Crystal & Space group & Method & Result \\
\hline
BaBiPo$_8$ & I4mm, tetragonal & r²SCAN+rVV10 & unit cell volume 769.0 Å³; number of atoms in the cell 20 \\
C$_{16}$H$_{10}$ & P2$_1$/c, monoclinic & r²SCAN+rVV10 & volume of the conventional unit cell (52 atoms) 532.0 Å³ \\
Li$_2$TaNbO$_6$ & R3, rhombohedral & DFT (PBE) & volume of the unit cell (hexagonal axes) 327.7 Å³; number of formula units Z 3 \\
Mo3P4 & P63/mmc & DFT (r2SCAN) & cell volume 206.9 Å³; number of atoms in the cell 14 \\
Zn$_6$P$_3$I$_2$Br & P31m, trigonal & DFT (r2SCAN) & unit-cell volume (Z = 1) 306.7 Å³ \\
Ba$_2$ZnNAs & P2$_1$/m, monoclinic & PET-MAD-S 1.6 (machine-learned potential) & volume of the conventional unit cell (10 atoms) 260.0 Å³; volume per atom 26.00 Å³ \\
Li4TeSeS4 & C2/m & hybrid DFT (HSE06) & cell volume 379.3 Å³; number of atoms in the cell 20 \\
LiBa$_3$N & P6$_3$/mmc, hexagonal & r²SCAN+rVV10 & unit cell volume 400.4 Å³; number of formula units Z 2; volume per atom 40.04 Å³ \\